Computed values

When HgAt2O6 [P2_1, No. 4] is calculated with r²SCAN, the unit cell volume is 275.0 Å³ and the number of atoms in the cell is 18.
We ran MACE-MPA-0 (machine-learned potential) on La3Ti2AlO9 [P-3m1, No. 164] and found that its unit cell volume is 178.7 Å³ and its number of atoms in the cell is 15.
When zinc-blende SiGe is calculated with BLYP, the unit cell volume (8 atoms) is 184.3 Å³.
When In4Ga2PNAs4 [C222, No. 21] is calculated with DFT-LDA, the unit cell volume (24 atoms) is 550.8 Å³.
We ran r²SCAN on Ag24Au5 [I-43m] and found that its unit cell volume is 1025 Å³ and its number of atoms in the cell is 58.
We ran HSE on MoNi4 [I4/m, No. 87] and found that its unit cell volume is 112.4 Å³ and its number of formula units Z is 2.
When NiCuSn4 [P4/mmm, No. 123] is calculated with PET-OMat-S (machine-learned potential), the unit cell volume is 131.2 Å³ and the number of atoms in the cell is 6.
When Y5GaN6 [P-6m2, No. 187] is calculated with GGA-PBEsol, the unit cell volume is 191.8 Å³, the number of formula units Z is 1 and the volume per atom is 15.98 Å³.
We ran MACE-MPA-0 (machine-learned potential) on TaNbWMo [I4/mmm, No. 139] and found that its unit cell volume (16 atoms) is 272.1 Å³.
We ran r²SCAN+rVV10 on Ga2HfS4 [P6_3/mmc, No. 194] and found that its unit cell volume (14 atoms) is 307.0 Å³.
When Mn2CoAl [P4mm] is calculated with r²SCAN, the unit cell volume (Z = 1) is 51.61 Å³.
We ran DFT-LDA on PbO [Fm-3m, No. 225] and found that its unit cell volume is 133.9 Å³ and its number of formula units Z is 4.
When MgAg5 [C2/m, No. 12] is calculated with HISS+SOC, the unit cell volume is 213.9 Å³ and the number of formula units Z is 2.
When Ba5Se4Te [I4/m] is calculated with r²SCAN, the unit cell volume is 762.9 Å³ and the number of formula units Z is 2.
We ran r²SCAN+rVV10 on Au2UTe6 [Cmcm, No. 63] and found that its unit cell volume is 1033 Å³ and its number of formula units Z is 4.
We ran r²SCAN on Ti5Al7 [C2/m, No. 12] and found that its unit cell volume (48 atoms) is 763.7 Å³ and its volume per atom is 15.91 Å³.